Computed values

Formula & Case & Functional & (S²σ/τ)_max at T = 300 K [×10¹⁰ W/(m K² s)] & (S²σ/τ)_max at T = 600 K [×10¹⁰ W/(m K² s)] & (S²σ/τ)_max at T = 900 K [×10¹⁰ W/(m K² s)] \\
\hline
anti-PbCl2-type Cs$_{2}$S & conduction electrons & r2SCAN + SOC & 4.3 & 13 & 22 \\